First-principles data

amorphous Hf0.5W0.27Ba0.23O2.04 by r2SCAN+rVV10 (remark: a learned potential made the glass) => cv (harmonic, 500 K) 0.332 kJ/(kg K), cv (harmonic, 600 K) 0.343 kJ/(kg K)
palladium copper arsenide Pd4CuAs2 (P4/mmm, tetragonal) by r2SCAN => copper electric field gradient (Vzz) -1.41 ×10²¹ V/m², copper electric field gradient (EFG) asymmetry parameter 0.00, magnitude of e²qQ/h at the Cu site 7.52 MHz, max. NQR freq. (Cu) 3.76 MHz
Re3Se2Te4 (P-6m2) by rVV10 => volume per atom 25.8 Å³/atom
LaRhSn (P-62m) by r2SCAN => resistivity ρ at 300 K 120.0 micro-ohm cm
ZnGa (Cmcm) by r2SCAN => optical absorption per unit volume of a small spherical particle in water between 400 and 700 nm 4.1 μm²/μm³, optical absorption per unit volume of a small spherical particle in water between 700 and 1350 nm 1.5 μm²/μm³
amorphous In0.61Ga0.29Sn0.1O1.55 by r2SCAN+rVV10 (remark: a learned potential made the glass) => k_min(300 K) in the Cahill-Pohl model 0.92 W m⁻¹ K⁻¹, Cahill minimum lattice thermal conductivity κ_min at high temperature 1.0 W m⁻¹ K⁻¹, longitudinal wave velocity 5.02 km s⁻¹, transverse sound velocity 2.56 km s⁻¹
magnesium gallium oxide MgGa2O4 (P4_122, tetragonal), n-type carriers by r2SCAN+SOC => maximum power factor per unit relaxation time (PF/τ) at room temperature 2.3 ×10¹⁰ W/(m K² s), maximum power factor per unit relaxation time (PF/τ) at 600 K 6.3 ×10¹⁰ W/(m K² s), maximum power factor per unit relaxation time (PF/τ) at 900 K 11 ×10¹⁰ W/(m K² s)
C24H24N10O8Zn (P-1) by r2SCAN+rVV10 => conduction-band effective mass 1.60 m_e
CuAl2(110) [I4/mcm] on a Li2O(111) [Fm-3m] substrate by r2SCAN+rVV10 with HSE06 band edges (remark: this method failed a lab check: a barrier's change between two metals on one substrate) => n-type Schottky barrier height 3.96 eV, p-type Schottky barrier height 2.71 eV
AsBaBiMg2 (P3m1, trigonal) by PBEsol => K0 41 GPa
C12H19Cl3O2 (P21) by r2SCAN+SOC => r2SCAN+SOC band gap 4.77 eV
BrCs4IO (I4mm, tetragonal) by LDA => volume per atom 39.6 Å³/atom
Hf3AlB4 (Pmmm) by r2SCAN => average Bader volume of Hf 12.8 Å³, average Bader volume of Al 14.4 Å³, average Bader volume of B 10.6 Å³
ZrCoRhAl intermetallic (F-43m, cubic) by r2SCAN => logarithmic volume derivative of the magnetic moment 1.26, incompressibility K 172 GPa
AgInTe2 (I-42d), at 1 GPa by HSE06 => lowest q = 0 optical phonon frequency ν_opt (minus sign if imaginary) 29.69 cm^-1
CrRhPtPd intermetallic (P4mm, tetragonal), biaxially strained by -3% in the (100) plane by r2SCAN => density of states within about 0.4 eV of the Fermi energy 0.818 states/eV per atom, largest on-site spin moment 2.656 μ_B, strain energy 37.30 meV/atom, average in-plane stress (tensile positive) -14.41 GPa